Calculations on IrSiP in Pmn21, No. 31 with DFT (r2SCAN) yield a calculated bandgap energy of 0.07 eV.
Calculations on NbW3 intermetallic in Immm, No. 71 with WC (remark: doubtful) yield a mean Fermi speed of 7.703 10⁵ m/s.
Calculations on the barium ytterbium antimonide BaYb2Sb2 in P-3m1, No. 164 with r²SCAN+rVV10 yield a calculated Eg (with SOC) of 0.00 eV.
Calculations on BaCuGe2 in R-3m with PET-OMat-S (machine-learned potential) yield a min. optical phonon freq. at Γ (imag. as negative) of 90.54 cm^-1.
Calculations on the cesium mercury scandium chloride CsHgScCl6 in P312, No. 149 with DFT (PBEsol) yield an E_form of -1.65 eV atom⁻¹.
Calculations on CuAgZn2 intermetallic in P4/mmm, No. 123 with DFT (r2SCAN) yield a B0 of 120 GPa.
With r²SCAN0, we obtain for Pb2V2O5(SeO3)2 in P-1 a calculated bandgap energy of 4.72 eV. As measured, Pb2V2O5(SeO3)2 (triclinic) has a band gap of 2.39 eV.
With G0W0+BSE, we obtain for the cobalt chloride CoCl3 in P-31m, No. 162 a median optical transition energy of 8.204 eV.
With DFT (r2SCAN), we obtain for Pd4Cu5Ag intermetallic in P4/mmm, No. 123 an abs. cross section per particle volume (small sphere in water, 400–700 nm) of 20 μm²/μm³ and an abs. cross section per particle volume (small sphere in water, 700–1350 nm) of 4.6 μm²/μm³.
Calculations on Na2CsSbSe3S in Cm, No. 8 with PET-OMat-S (machine-learned potential) yield a G_Hill of 7.62 GPa, a Young's modulus (Voigt–Reuss–Hill average) of 19.77 GPa, a largest normal-mode wavenumber at the simulation cell's Brillouin-zone center of 347.5 cm^-1, a formation energy referenced to the I-42m phases of CsNa2SbSe4 and CsNa2SbS4 of 1.172 meV/atom, an isotropic Poisson ratio (VRH) of 0.297 and a vL (polycrystal) of 2.760 km/s.
Calculations on NbZrCN in Pmma, No. 51 (-0.5% equibiaxial strain in (001)) with SevenNet-0 (machine-learned potential) yield a ΔE vs. the undeformed cell of 0.831 meV/atom and a mean in-plane stress (negative in compression) of -2.228 GPa.
With DFT (r2SCAN), we obtain for the lanthanum cobalt silver carbide La2CoAgC in P4/mmm, No. 123 a spectral reflectance R(λ) at 450 nm of 46 %, a spectral reflectance R(λ) at 550 nm of 55 %, a spectral reflectance R(λ) at 633 nm of 51 % and a spectral reflectance R(λ) at 650 nm of 51 %.
With r²SCAN+rVV10 with HSE06 band edges, we obtain for a missing selenium atom in HgCu2GeTe2Se2 in C2, No. 5 (under the most favorable growth conditions for the defect) a defect formation energy ΔHD,q (q = 0, EF = EV) of 1.13 eV, a defect formation energy ΔHD,q (q = -1, EF = EV) of 1.97 eV and a defect formation energy ΔHD,q (q = -2, EF = EV) of 2.29 eV.
With DFT (r2SCAN), we obtain for MgIrGa5 intermetallic in P4/mmm, No. 123 a bandwidth of hyperbolic dispersion of 0.00 eV and an interband ε2 averaged over 800–2500 nm of 41.
With r²SCAN with HSE06 band edges, we obtain for a lanthanum atom occupying a barium lattice site in cubic double perovskite WMgBa2O6 (remark: further charges may be stable) an emission linewidth at 300 K for hole capture by the 0 charge state of 0.66 eV.
With DFT (PBEsol), we obtain for the rubidium sodium lead arsenide RbNaPb2As2 in Cm, No. 8 a cell volume per atom of 31.3 Å³/atom.
Calculations on interstitial barium in barium silver antimonide BaAgSb in P63/mmc, No. 194 (under the most favorable growth conditions for the defect) with r²SCAN+rVV10 with HSE06 band edges yield a defect formation energy ΔHD,q (q = +2, EF = EV) of 3.28 eV.
Calculations on the cesium potassium ruthenium oxide CsKRuO4 in P21/m, No. 11 with DFT (r2SCAN) yield an E_form of -1.48 eV atom⁻¹.
Calculations on Fd-3m MgCu2(110) on Pm-3m BaSnO3(100), fit 3 with r²SCAN+rVV10 yield a shortest distance across the interface of 2.01 Å and an interface dipole of 0.114 eV.
Calculations on an indium atom occupying a hafnium lattice site in m-HfO2 with hybrid DFT (HSE06) (remark: shallow levels aren't counted) yield a lowest stable charge state of -1 e.
With DFT (r2SCAN), we obtain for CaPtSn intermetallic in Pnma, No. 62 an ε2 at 3 eV excluding the intraband (Drude) term of 12 and an ε2 at 5 eV excluding the intraband (Drude) term of 6.3.
With r²SCAN+rVV10, we obtain for the neodymium promethium thulium selenide Nd4PmTm3Se8 in R-3m, No. 166 an E_form of -2.08 eV atom⁻¹.
With DFT (r2SCAN), we obtain for ScZr2Pd2 intermetallic in P4/mbm, No. 127 a magnitude of e²qQ/h at the Zr site of 14.5 MHz, a highest Zr NQR frequency of 4.21 MHz, an EFG tensor eigenvalue Vzz for Pd of 12.5 ×10²¹ V/m², a Pd quadrupolar asymmetry parameter ηQ of 0.06, a magnitude of e²qQ/h at the Pd site of 199 MHz and a highest Pd NQR frequency of 59.8 MHz.
Calculations on the lithium thallium gallium selenide Li2TlGaSe4 in I-4, No. 82 with DFT (PBEsol) yield an average electron effective mass of 0.21 m_e.
Calculations on Pt2IrTe6 in P-31m with r²SCAN+rVV10 yield a ⟨q_Bader⟩(Pt) of -0.46 e, a ⟨q_Bader⟩(Ir) of -0.39 e and a ⟨q_Bader⟩(Te) of 0.22 e.
Calculations on ZnBeSi2N4 in I-4 with DFT (r2SCAN) yield an average electron effective mass of 0.44 m_e.
Calculations on Ta14VW intermetallic in Cmmm, No. 65 with DFT (r2SCAN) yield an unsigned on-site spin magnetic moment (V, w/ SOC) of 1.55 μB.
Calculations on HoCoSn in Pnma with DFT (r2SCAN) yield an elastic modulus c44 of 58.7 GPa, an elastic modulus c55 of 55.7 GPa and an elastic modulus c66 of 56.5 GPa.
Calculations on EuRh(PO4)2 in C2/m with hybrid DFT (HSE06) yield a calculated minimum direct band gap of 0.57 eV.
With DFT (r2SCAN), we obtain for the (100) facet of hafnium nickel silicide HfNiSi2 in P4/nmm, No. 129 (film thickness 3.7 Å) a work function of 4.59 eV.
With DFT (r2SCAN), we obtain for Zn2TlK3Si2Te8 in P222, No. 16 (temperature: 300) a c-axis phonon thermal conductivity κph at T = 300 K (Boltzmann transport equation, r²SCAN meta-GGA) of 0.78 W/(m K).
Calculations on a hafnium atom occupying a silicon lattice site adjacent to a sodium interstitial in low quartz (SiO2) with DFT (r2SCAN) yield a metastable donor level (0/+) above Ev of 5.89 eV.